First-principles data

r²SCAN predicts that ScFe4In [F-43m] has an electric field gradient (EFG) Vzz at scandium nuclei of 0.00 ×10²¹ V/m², an electric field gradient (EFG) Vzz at iron nuclei of -8.33 ×10²¹ V/m², a ηQ(Fe) of 0.00 and an electric field gradient (EFG) Vzz at indium nuclei of 0.00 ×10²¹ V/m².
r²SCAN gives K6ZnO4 [P63mc, no. 186] an electric field gradient (EFG) Vzz at zinc nuclei of -0.52 ×10²¹ V/m², a ηQ(Zn) of 0.00, an absolute value of the nuclear quadrupole coupling constant of zinc of 1.55 MHz and a highest Zn NQR frequency of 0.464 MHz.
r²SCAN gives FrVN2 [Fd-3m, no. 227] an electric field gradient (EFG) Vzz at francium nuclei of 0.00 ×10²¹ V/m², an electric field gradient (EFG) Vzz at vanadium nuclei of 0.00 ×10²¹ V/m², an electric field gradient (EFG) Vzz at nitrogen nuclei of -1.69 ×10²¹ V/m², a ηQ(N) of 0.00, an absolute value of the nuclear quadrupole coupling constant of nitrogen of 0.837 MHz and a highest N NQR frequency of 0.628 MHz.
r²SCAN gives U2PN2 [P-3m1, no. 164] an electric field gradient (EFG) Vzz at phosphorus nuclei of 1.01 ×10²¹ V/m², a ηQ(P) of 0.00, an electric field gradient (EFG) Vzz at nitrogen nuclei of -0.32 ×10²¹ V/m², a ηQ(N) of 0.00, an absolute value of the nuclear quadrupole coupling constant of nitrogen of 0.159 MHz and a highest N NQR frequency of 0.119 MHz.
r2SCAN+rVV10 gives Pb3Se2Br2 [C2/m, no. 12] an electric field gradient (EFG) Vzz at selenium nuclei of -5.89 ×10²¹ V/m², a ηQ(Se) of 0.33, an electric field gradient (EFG) Vzz at bromine nuclei of 7.80 ×10²¹ V/m², a ηQ(Br) of 0.38, an absolute value of the nuclear quadrupole coupling constant of bromine of 58.2 MHz and a highest Br NQR frequency of 29.8 MHz.
r²SCAN predicts that Ca4MgIn3 [R-3m] has an electric field gradient (EFG) Vzz at magnesium nuclei of -0.12 ×10²¹ V/m², a ηQ(Mg) of 0.00, an absolute value of the nuclear quadrupole coupling constant of magnesium of 0.573 MHz and a highest Mg NQR frequency of 0.172 MHz.
r²SCAN predicts that SrEuMgWO6 [F-43m] has an electric field gradient (EFG) Vzz at strontium nuclei of 0.00 ×10²¹ V/m², an electric field gradient (EFG) Vzz at europium nuclei of 0.00 ×10²¹ V/m², an electric field gradient (EFG) Vzz at magnesium nuclei of 0.00 ×10²¹ V/m², an electric field gradient (EFG) Vzz at tungsten nuclei of 0.00 ×10²¹ V/m², an electric field gradient (EFG) Vzz at oxygen nuclei of -0.45 ×10²¹ V/m² and a ηQ(O) of 0.80.
r²SCAN predicts that YAuZn [Pnma, no. 62] has an electric field gradient (EFG) Vzz at yttrium nuclei of 1.35 ×10²¹ V/m², a ηQ(Y) of 0.29, an electric field gradient (EFG) Vzz at zinc nuclei of 7.08 ×10²¹ V/m², a ηQ(Zn) of 0.02, an absolute value of the nuclear quadrupole coupling constant of zinc of 20.9 MHz and a highest Zn NQR frequency of 6.27 MHz.
r²SCAN gives LaMn4Sn6 [I-42m, no. 121] an electric field gradient (EFG) Vzz at lanthanum nuclei of 6.03 ×10²¹ V/m², a ηQ(La) of 0.27, an absolute value of the nuclear quadrupole coupling constant of lanthanum of 30.1 MHz, a highest La NQR frequency of 6.39 MHz, an electric field gradient (EFG) Vzz at manganese nuclei of -5.19 ×10²¹ V/m² and a ηQ(Mn) of 0.81.
r2SCAN+U+rVV10 predicts that FeSb(PO4)2 [P21/m, no. 11] has an electric field gradient (EFG) Vzz at iron nuclei of 9.59 ×10²¹ V/m², a ηQ(Fe) of 0.88, an electric field gradient (EFG) Vzz at antimony nuclei of -33.7 ×10²¹ V/m², a ηQ(Sb) of 0.26, an absolute value of the nuclear quadrupole coupling constant of antimony of 442 MHz and a highest Sb NQR frequency of 131 MHz.
r²SCAN gives CdAmTiSbO7 [Imma, no. 74] an electric field gradient (EFG) Vzz at cadmium nuclei of -16.1 ×10²¹ V/m², a ηQ(Cd) of 0.29, an electric field gradient (EFG) Vzz at titanium nuclei of 2.15 ×10²¹ V/m², a ηQ(Ti) of 0.71, an absolute value of the nuclear quadrupole coupling constant of titanium of 12.8 MHz and a highest Ti NQR frequency of 2.60 MHz.
r²SCAN predicts that Y2NbPt3Si4 [P-4m2] has an electric field gradient (EFG) Vzz at yttrium nuclei of -1.93 ×10²¹ V/m², a ηQ(Y) of 0.82 and a ηQ(Nb) of 0.00.
r²SCAN predicts that Mg2NiIr5B2 [P4/mbm, no. 127] has an electric field gradient (EFG) Vzz at magnesium nuclei of -0.44 ×10²¹ V/m², a ηQ(Mg) of 0.34, an absolute value of the nuclear quadrupole coupling constant of magnesium of 2.13 MHz, a highest Mg NQR frequency of 0.626 MHz, an electric field gradient (EFG) Vzz at nickel nuclei of 3.61 ×10²¹ V/m² and a ηQ(Ni) of 0.22.
r2SCAN+U gives Cu2NiO4 [C2/c, no. 15] an electric field gradient (EFG) Vzz at nickel nuclei of -1.02 ×10²¹ V/m², a ηQ(Ni) of 0.60, an absolute value of the nuclear quadrupole coupling constant of nickel of 3.98 MHz and a highest Ni NQR frequency of 2.11 MHz.
r2SCAN+U predicts that Ba2CuRuO6 [I4/mmm, no. 139] has an electric field gradient (EFG) Vzz at barium nuclei of -1.91 ×10²¹ V/m², a ηQ(Ba) of 0.00, an absolute value of the nuclear quadrupole coupling constant of barium of 10.9 MHz, a highest Ba NQR frequency of 5.45 MHz, an electric field gradient (EFG) Vzz at copper nuclei of -19.6 ×10²¹ V/m² and a ηQ(Cu) of 0.00.
r2SCAN+U gives LiU2O6 [Pnn2, no. 34] an electric field gradient (EFG) Vzz at lithium nuclei of -0.082 ×10²¹ V/m², a ηQ(Li) of 0.15, an absolute value of the nuclear quadrupole coupling constant of lithium of 0.080 MHz and a highest Li NQR frequency of 0.040 MHz.
r²SCAN gives W2BeB [Amm2, no. 38] an electric field gradient (EFG) Vzz at beryllium nuclei of 0.07 ×10²¹ V/m², a ηQ(Be) of 0.43, an absolute value of the nuclear quadrupole coupling constant of beryllium of 0.094 MHz, a highest Be NQR frequency of 0.048 MHz, an electric field gradient (EFG) Vzz at boron nuclei of 0.08 ×10²¹ V/m² and a ηQ(B) of 0.44.
r²SCAN gives Tl2Al2Sb2O7 [P-3m1, no. 164] an electric field gradient (EFG) Vzz at antimony nuclei of -34.0 ×10²¹ V/m², a ηQ(Sb) of 0.00, an absolute value of the nuclear quadrupole coupling constant of antimony of 447 MHz and a highest Sb NQR frequency of 134 MHz.
r²SCAN predicts that Mg5Ag5Ga2 [C2/m, no. 12] has an electric field gradient (EFG) Vzz at gallium nuclei of -4.53 ×10²¹ V/m², a ηQ(Ga) of 0.09, an absolute value of the nuclear quadrupole coupling constant of gallium of 18.7 MHz and a highest Ga NQR frequency of 9.38 MHz.
r²SCAN gives Ti4SiBi2 [I4/mcm, no. 140] an electric field gradient (EFG) Vzz at titanium nuclei of 2.01 ×10²¹ V/m², a ηQ(Ti) of 0.64, an absolute value of the nuclear quadrupole coupling constant of titanium of 12.0 MHz, a highest Ti NQR frequency of 2.46 MHz, an electric field gradient (EFG) Vzz at silicon nuclei of 3.17 ×10²¹ V/m² and a ηQ(Si) of 0.00.
r²SCAN predicts that ScRhIn [Cmcm, no. 63] has an electric field gradient (EFG) Vzz at scandium nuclei of -0.87 ×10²¹ V/m², a ηQ(Sc) of 0.36, an absolute value of the nuclear quadrupole coupling constant of scandium of 4.65 MHz, a highest Sc NQR frequency of 0.983 MHz, an electric field gradient (EFG) Vzz at rhodium nuclei of -0.87 ×10²¹ V/m² and a ηQ(Rh) of 0.74.
r²SCAN gives Ca2Pt2Ge [Fdd2, no. 43] an electric field gradient (EFG) Vzz at calcium nuclei of 3.07 ×10²¹ V/m², a ηQ(Ca) of 0.96, an absolute value of the nuclear quadrupole coupling constant of calcium of 3.03 MHz, a highest Ca NQR frequency of 0.584 MHz, an electric field gradient (EFG) Vzz at germanium nuclei of -4.07 ×10²¹ V/m² and a ηQ(Ge) of 0.45.
r²SCAN gives Ca3PdZn8 [R-3m, no. 166] an electric field gradient (EFG) Vzz at palladium nuclei of -5.52 ×10²¹ V/m², a ηQ(Pd) of 0.00, an absolute value of the nuclear quadrupole coupling constant of palladium of 88.1 MHz and a highest Pd NQR frequency of 26.4 MHz.
r2SCAN+rVV10 gives C7H7CuNO6 [C2/c] an electric field gradient (EFG) Vzz at nitrogen nuclei of -6.46 ×10²¹ V/m², a ηQ(N) of 0.16, an absolute value of the nuclear quadrupole coupling constant of nitrogen of 3.19 MHz, a highest N NQR frequency of 2.52 MHz, an electric field gradient (EFG) Vzz at copper nuclei of 17.9 ×10²¹ V/m² and a ηQ(Cu) of 0.77.